compound	symmetry	system	theory	remark	result
KZnSb	P-6m2	-	r2SCAN and r2SCAN+rVV10	signs depend on the cell's orientation	Pockels coefficient r22 -3.97 pm/V
wurtzite ZnO	-	Sn–Mg defect pair (Sn_Zn–Mg_Zn)	HSE06 hybrid DFT	-	binding energy of the complex (p-type limit, E_F = E_v, energy released on pairing) -0.01 eV; binding energy of the complex (E_F = E_v + E_g/2, energy released on pairing) -0.01 eV; binding energy of the complex (n-type limit, E_F = E_c, energy released on pairing) -0.02 eV; binding energy of the complex (neutral pair from neutral constituents, energy released on pairing) -0.02 eV